Computed values

| compound | space group | method | result |
|---|---|---|---|
| L12 Pt3Sc | - | r2SCAN0 | unit cell volume 61.92 Å³; number of formula units Z 1 |
| Ag2B2SSe3 | C2 | DFT-r2SCAN | unit cell volume 292.1 Å³; number of atoms in the cell 16 |